r²SCAN predicts that YPt4Ga6 in P-6m2, hexagonal has a resistivity times mean free path along worst axis of 17.3 ×10⁻¹⁶ Ω m².

r²SCAN predicts that FeNi3Pd4 in C2/m, monoclinic has a resistivity times mean free path along worst axis of 10.4 ×10⁻¹⁶ Ω m² and a spin polarisation of current of 66 %.

r²SCAN predicts that CaCuZn2 in Cmcm has a resistivity times mean free path along worst axis of 25.3 ×10⁻¹⁶ Ω m².

r²SCAN predicts that Ti10RhSb5 in I422, tetragonal has a resistivity times mean free path along worst axis of 52.0 ×10⁻¹⁶ Ω m².